Formula & Space group & Method & Absorption of a small sphere in water (400 to 700 nm) [μm²/μm³] & Absorption of a small sphere in water (700 to 1350 nm) [μm²/μm³] \\
\hline
hexagonal Ga6LaNi4 & P-6m2, No. 187 & DFT (r2SCAN) & 17 & 4.3 \\
Mg4NiAg3 & P4/mmm & DFT (r2SCAN) & 14 & 3.6 \\
orthorhombic Ga6GeMg2 & Immm, No. 71 & DFT (r2SCAN) & 4.2 & 1.3 \\
cubic Cr4MgS8 & F-43m, No. 216 & DFT (r2SCAN) & 8.6 & 6.8 \\
hexagonal AsGaHf4N2 & P-6m2, No. 187 & DFT (r2SCAN) & 14 & 5.2 \\
orthorhombic AlCuZn2 & Pmmn, No. 59 & DFT (r2SCAN) & 6.0 & 3.4 \\
monoclinic P2Pt5 & C2/c, No. 15 & DFT (r2SCAN) & 14 & 4.5 \\
trigonal GaGeY & P3m1, No. 156 & DFT (r2SCAN) & 12 & 5.3 \\
hexagonal AlC2InTa4 & P-6m2, No. 187 & DFT (r2SCAN) & 12 & 5.5 \\
tetragonal CaRu2Sc3 & P4/mmm, No. 123 & DFT (r2SCAN) & 20 & 6.2 \\
CaRh2Zn4 & P42/mnm & DFT (r2SCAN) & 20 & 5.0 \\
tetragonal NiRh2W & I4/mmm, No. 139 & DFT (r2SCAN) & 6.6 & 3.7 \\
Sr3FeGe2O9 & P-3m1 & r2SCAN+U & 6.7 & 16 \\
hexagonal Sb5Y3Zr & P63/mcm, No. 193 & r2SCAN+rVV10 & 13 & 3.9 \\
monoclinic AlGa2Zr2 & C2/m, No. 12 & DFT (r2SCAN) & 13 & 5.1 \\
Sc3VRu4 & P4/mmm & DFT (r2SCAN) & 11 & 5.0 \\